Calculated properties

a-O₀.₆₃₆₄Zr₀.₁₈₁₈Al₀.₁₈₁₈, cobalt on the aluminum site (CoAl), mean of the individual site values by HSE06 (remark: this method failed its lab check; a learned potential made the glass) -> charge-state transition level (0/+) referenced to the VBM 0.99 eV, charge-state transition level (0/+) under the CBM 4.28 eV, charge-state transition level (-/0) referenced to the VBM 2.31 eV, charge-state transition level (-/0) under the CBM 2.96 eV, charge-state transition level (2-/-) referenced to the VBM 4.81 eV, charge-state transition level (2-/-) under the CBM 0.46 eV
α-quartz silicon(IV) oxide (P3₂21), nitrogen–sulfur defect pair (NO–SO) by PBE0 (remark: the host may rearrange around N_O–S_O(+2)) -> charge-state transition level (+/2+) referenced to the VBM 1.56 eV
Al₂Ge₂O₇ (C2/c), oxygen monovacancy (VO), Wyckoff position 4e at (0, 0.67, 0.25) by DD-RSH-CAM -> charge-state transition level (0/2+) referenced to the VBM 4.08 eV, charge-state transition level (0/2+) under the CBM 3.87 eV, charge-state transition level (-/0) referenced to the VBM 7.02 eV, charge-state transition level (-/0) under the CBM 0.92 eV, charge-state transition level (2-/-) referenced to the VBM 7.56 eV, charge-state transition level (2-/-) under the CBM 0.39 eV
amorphous Si2N2O, P on Si's site, mean over sites by r2SCAN (remark: the same calculation in HSE06 failed its lab check in oxides; a learned potential made the glass) -> charge-state transition level (0/+) referenced to the VBM 2.55 eV, charge-state transition level (-/0) referenced to the VBM 2.16 eV, charge-state transition level (-/+) referenced to the VBM 2.36 eV
K₃P₆N₁₁ (P4₁32), nitrogen self-interstitial (Nᵢ) by HSE06 -> charge-state transition level (+/2+) referenced to the VBM 0.26 eV, charge-state transition level (+/2+) under the CBM 5.13 eV, charge-state transition level (0/+) referenced to the VBM 2.07 eV, charge-state transition level (0/+) under the CBM 3.33 eV
HgCdS₂ (Pna2₁), lithium on the mercury site (LiHg) by r2SCAN+rVV10 with HSE06 band edges (remark: further charges may be stable) -> charge-state transition level (-/+) referenced to the VBM 0.13 eV, charge-state transition level (-/+) under the CBM 1.19 eV
YP₅O₁₄ (yttrium ultraphosphate) (C2/c), chlorine on the oxygen site (ClO), 8f lattice site located at 0.08, 0.07, 0.09 by HSE06 -> charge-state transition level (-/+) referenced to the VBM 4.16 eV, charge-state transition level (-/+) under the CBM 3.33 eV
Y3Cu3Sb4 (I-43d), Te on Sb's site by r2SCAN with HSE06 band edges -> charge-state transition level (0/+) referenced to the VBM 0.62 eV, charge-state transition level (0/+) under the CBM 0.01 eV
CaZnOS (calcium zinc oxysulfide) (P6₃mc), zinc monovacancy (VZn) by DD-RSH-CAM (remark: further charges may be stable) -> charge-state transition level (2+/4+) referenced to the VBM 0.90 eV, charge-state transition level (2+/4+) under the CBM 4.07 eV, charge-state transition level (0/2+) referenced to the VBM 1.56 eV, charge-state transition level (0/2+) under the CBM 3.41 eV, charge-state transition level (-/0) referenced to the VBM 2.10 eV, charge-state transition level (-/0) under the CBM 2.87 eV
Mg₂TeSe (P3m1), magnesium monovacancy (VMg), on the 1a site, fractional coordinates 0, 0, 0 by HSE06 -> charge-state transition level (2-/-) referenced to the VBM 0.95 eV, charge-state transition level (2-/-) under the CBM 1.71 eV
spinel zinc rhodate, gadolinium on the zinc site (GdZn) by DD-RSH-CAM (remark: further charges may be stable; 4f levels left out) -> charge-state transition level (0/+) referenced to the VBM 3.18 eV, charge-state transition level (0/+) under the CBM 0.51 eV
Y3ONS2 (C2/m), O vacancy by r2SCAN with HSE06 band edges (remark: further charges may be stable) -> charge-state transition level (+/2+) referenced to the VBM 1.97 eV, charge-state transition level (+/2+) under the CBM 1.27 eV, charge-state transition level (0/+) referenced to the VBM 2.74 eV, charge-state transition level (0/+) under the CBM 0.50 eV
La₂Ta₃O₈S₂ (Pnnm), chlorine on the oxygen site (ClO), 8h site at (0.06, 0.4, 0.26) by HSE06 (remark: further charges may be stable) -> charge-state transition level (0/+) referenced to the VBM 1.20 eV, charge-state transition level (0/+) under the CBM 0.60 eV
hexagonal boron nitride, aluminum–vacancy defect pair (AlB–VN) by r2SCAN -> charge-state transition level (0/+) referenced to the VBM 2.20 eV
kesterite-type Ag₂ZnGeS₄, aluminum on the zinc site (AlZn) by HSE06 (remark: further charges may be stable) -> charge-state transition level (0/+) referenced to the VBM 2.13 eV, charge-state transition level (0/+) under the CBM 0.03 eV
LaTa₃O₉ (Pnma), tantalum self-interstitial (Taᵢ) by DD-RSH-CAM -> charge-state transition level (3+/5+) referenced to the VBM 3.47 eV, charge-state transition level (3+/5+) under the CBM 1.82 eV